Ge<sub>7</sub>O<sub>16</sub>Ti (Fmmm); HSE06 hybrid DFT; theoretical band gap with spin-orbit coupling 3.75 eV